{"compound": "CoAuBi3", "space_group": "P21/m", "system": "-1% biaxial strain in the (001) plane", "method": "GGA-PBEsol", "frequency of the lowest Γ-point optical mode (negative values denote imaginary frequencies) [1/cm]": 33.38}
{"compound": "ZnInGa", "space_group": "P4/nmm", "method": "GGA-PBEsol", "frequency of the lowest Γ-point optical mode (negative values denote imaginary frequencies) [1/cm]": 44.25}
{"compound": "OsSi4P4", "space_group": "P1", "system": "-1.5% uniaxial strain along [010]", "method": "r²SCAN", "frequency of the lowest Γ-point optical mode (negative values denote imaginary frequencies) [1/cm]": 191.1, "average high-frequency dielectric constant": 13.19, "mean long-wavelength refractive index": 3.631}
{"compound": "LiZnSO4F", "space_group": "C2/c", "method": "GGA-PBEsol", "frequency of the lowest Γ-point optical mode (negative values denote imaginary frequencies) [1/cm]": -103.3, "average high-frequency dielectric constant": 2.733, "mean long-wavelength refractive index": 1.653}